Calculated properties

At the r2SCAN level, Sr2CaAl7 [P-4m2] shows a mean atomic volume of 24.6 Å³/atom.

According to r²SCAN+rVV10, Al2TiTe5 [C2/m] has a mean atomic volume of 31.5 Å³/atom.